| Compound | Space group | Case | Theory | Calculated band gap Eg [eV] |
|---|---|---|---|---|
| CuK₃Sb₂ | P2₁ | - | DFT-HSE06 | 1.3 |
| Ba2P3 | P21/c | - | DFT-HSE06 | 1.5 |
| Ru₄NbTaTi₂ | P4/mmm | - | DFT-r2SCAN | 0.0 |
| Al₄CdAs₄S | R3m | (0001) in-plane biaxial strain of +0.75% | DFT-HSE06 | 2.3 |